DFT results

compound	space group	method	coherence length without defects in r2SCAN [nm]	London penetration depth without defects in r2SCAN [nm]	product of λ and the phonons' mean square energy in r2SCAN [meV²]	logarithmic mean energy of the phonons that couple in r2SCAN [meV]
HfZr4O	C2/c, #15	r2SCAN	498	109	161	14.8